DFT results

Q: What does HSE06 give for Sc₂Se₃ [#70]?
A: The magnetic moment is 0.00 μB/atom.

Q: What does r²SCAN+U give for 4H-CrBaO₃ [#194]?
A: The magnetic moment is 0.40 μB/atom.

Q: What does r²SCAN+rVV10 give for Tl2HgBr4 [Pbam]?
A: The magnetic moment is 0.00 μB/atom.

Task: estimate the r²SCAN+U result for NiAs₂O₆ [#162].
Answer: magnetic moment 0.00 μB/atom

Q: What does PBEsol give for Nb₃KS₆ [#11]?
A: The magnetic moment is 0.00 μB/atom.

Q: What does r2SCAN give for TlAsTeO6 [P312]?
A: The magnetic moment is 0.00 μB/atom.

Task: estimate the r²SCAN+rVV10 result for TiIn₂Br₆ [#147].
Answer: magnetic moment 0.00 μB/atom

Task: estimate the r2SCAN result for GdC4 [C2/m].
Answer: magnetic moment 0.00 μB/atom

Task: estimate the r²SCAN+rVV10 result for AuTlTe₂ [#12].
Answer: magnetic moment 0.00 μB/atom

Q: What does r2SCAN give for NiScC [#131]?
A: The magnetic moment is 0.00 μB/atom.

Task: estimate the PBE result for KBOS [#5].
Answer: magnetic moment 0.00 μB/atom

Q: What does r2SCAN give for Sn₄Na₁₅ [#220]?
A: The magnetic moment is 0.00 μB/atom.

Task: estimate the r²SCAN+D4 result for PClF2 [Pnma].
Answer: magnetic moment 0.00 μB/atom

Task: estimate the r2SCAN result for Fe₃YBaO₇ [#149].
Answer: magnetic moment 0.00 μB/atom

Q: What does r²SCAN+rVV10 give for Pb₂TlPdI [#123]?
A: The magnetic moment is 0.00 μB/atom.

Task: estimate the r2SCAN result for BeTiB [#194].
Answer: magnetic moment 0.00 μB/atom

Q: What does r2SCAN give for AlZn₂SbN₄ [#82]?
A: The magnetic moment is 0.00 μB/atom.

Task: estimate the r2SCAN result for Co₅Fe₃Si₆ [#2].
Answer: magnetic moment 0.64 μB/atom

Q: What does LDA give for BaTi3S6 [R-3]?
A: The magnetic moment is 0.00 μB/atom.

Q: What does HSEsol give for TlBiTe2 [R-3m]?
A: The magnetic moment is 0.00 μB/atom.

Q: What does r2SCAN give for MgCuS₄ [#14]?
A: The magnetic moment is 0.00 μB/atom.

Q: What does r²SCAN+D4 give for BiBr3 [Cmcm]?
A: The magnetic moment is 0.00 μB/atom.

Q: What does optB86b-vdW give for TeIBr [P21/m]?
A: The magnetic moment is 0.00 μB/atom.

Q: What does r2SCAN give for PtSrP [#187]?
A: The magnetic moment is 0.00 μB/atom.